DFT results

Cu<sub>4</sub>AuEr (F-43m), +2.4% equibiaxial strain in (001), other strain components zero by GGA-PBEsol => density of states within about 0.2 eV of the Fermi level 1.451 states/eV per atom, spin polarisation near the Fermi level -57.19 %, largest spin moment on one atom 2.581 μB, energy relative to the unstrained cell 13.97 meV/atom, mean in-plane stress, positive in tension 5.896 GPa
LuC<sub>8</sub> (P6/mmm) by optB86b-vdW => density of states within about 0.2 eV of the Fermi level 0.192 states/eV per atom
BaGa2Ge2 (I4/mmm), on the lattice of BaSn2Ge2 by r²SCAN => density of states within about 0.2 eV of the Fermi level 0.597 states/eV per atom, Drude plasma energy (mean over directions) 4.855 eV, Drude plasma energy (in the basal plane) 5.597 eV, Drude plasma energy (along c) 2.840 eV, resistivity times mean free path, ρλ (mean over directions) 14.92 10⁻¹⁶ Ω m², resistivity times mean free path, ρλ (in the basal plane) 12.16 10⁻¹⁶ Ω m²
AlPd<sub>2</sub>Y (P6<sub>3</sub>/mmc), under an applied pressure of 9 GPa by DFT-LDA => density of states within about 0.2 eV of the Fermi level 0.538 states/eV per atom
Bi<sub>2</sub>HfBa (R-3m), (0001) plane strained biaxially by +1% by MS-PBEl => density of states within about 0.2 eV of the Fermi level 0.242 states/eV per atom, mean Fermi velocity 5.604 10⁵ m/s, energy relative to the unstrained cell 1.079 meV/atom, mean in-plane stress, positive in tension 0.597 GPa
Ni<sub>5</sub>Co (P4/mmm), +1.6% axial strain in the [110] direction by mBEEF => density of states within about 0.2 eV of the Fermi level 1.008 states/eV per atom, spin polarisation near the Fermi level -73.96 %, largest spin moment on one atom 1.955 μB
GaV<sub>2</sub>C MAX phase, -0.5% axial strain in the [1-100] direction by HSE => density of states within about 0.2 eV of the Fermi level 0.432 states/eV per atom
TiNb3C4 (Pmm2), on the lattice of TiNb3B4 by DFT-LDA => density of states within about 0.2 eV of the Fermi level 0.490 states/eV per atom
Al<sub>2</sub>AgAu<sub>2</sub>Mg (P-3m1) by HSE12 => density of states within about 0.2 eV of the Fermi level 0.197 states/eV per atom
monoclinic NbTe<sub>2</sub> by BLYP => density of states within about 0.2 eV of the Fermi level 0.452 states/eV per atom
Ru<sub>2</sub>WNbTa<sub>2</sub> (Cmmm), under an applied pressure of 20 GPa by r²SCAN => density of states within about 0.2 eV of the Fermi level 0.577 states/eV per atom
Rh<sub>3</sub>Ta<sub>4</sub> (P6/mmm) by GGA-PBEsol => density of states within about 0.2 eV of the Fermi level 0.754 states/eV per atom, shear modulus (Hill average) 132.5 GPa, Young's modulus (Hill average) 339.2 GPa, elastic constant C11 493.0 GPa, elastic constant C12 154.1 GPa, elastic constant C13 128.0 GPa
LiYbPb, (11-20) film, about 10 Å thick, with Ag for the outermost Li by GGA-PBEsol (remark: doubtful) => density of states within about 0.2 eV of the Fermi level 3.514 states/eV per atom
NpOSe (P4/nmm), +2.4% [100] uniaxial strain, lateral dimensions fixed by r²SCAN (remark: doubtful: the cells may be in different spin or electronic states, so their differences needn't come from the stated change) => density of states within about 0.2 eV of the Fermi level 0.079 states/eV per atom, spin polarisation near the Fermi level 83.08 %, largest spin moment on one atom 3.136 μB
NiTi austenite by GW (G0W0@PBEsol) => density of states within about 0.2 eV of the Fermi level 1.218 states/eV per atom, mean Fermi velocity 3.671 10⁵ m/s
MoCuAl2 (P4/mmm) by HSE => density of states within about 0.2 eV of the Fermi level 0.227 states/eV per atom, spin polarisation near the Fermi level 31.18 %, largest spin moment on one atom 0.619 μB